Calculated properties

crystal; space group; case; method; result
Zn2GeSe4; I-42m; -; r2SCAN+rVV10; enthalpy of formation -0.60 eV per atom
ytterbium diiodide (YbI2); P-3m1; -; r2SCAN shifted to the HSE06 gap with spin–orbit coupling; "calculated absorption threshold measured from the band-gap energy 0.10 eV; photon energy at which the direct absorption coefficient reaches 10 μm⁻¹ 2.66 eV; linear absorption coefficient (direct transitions, 589 nm) 0.00 per μm; ideal solar cell efficiency η (thickness L = 0.5 μm, direct absorption) 10.0 %"
SrAlF5; P21/c; interstitial F; r2SCAN with HSE06 band edges; "trap level E_t − E_v (+1/0) 0.79 eV; donor ionization energy (+1/0) 9.03 eV; acceptor ionization energy (0/-1) 3.02 eV; trap depth E_c − E_t (0/-1) 6.80 eV"
CrMg3N3; P6_3/mmc; -; DFT (r2SCAN); calculated band gap 0.34 eV
Ru2NaP2; I4/mmm; -; DFT (r2SCAN); "average Bader volume of Na 8.1 Å³; average Bader volume of Ru 17.5 Å³; average Bader volume of P 17.1 Å³"
Cs3RbGa4H4; Pm; -; DFT (r2SCAN); enthalpy of formation -0.22 eV per atom
germanous oxide (GeO); Pca2_1; -; DFT (r2SCAN); "large-polaron binding energy for holes 98 meV; binding energy E_b of the Frohlich electron polaron 91 meV"
In5Ru4La9; I4/mmm; neutral In vacancy (VIn) (8-fold site), supercell size: 36 atoms; DFT (r2SCAN); DOS within ~0.4 eV of E_F 0.778 states/eV per atom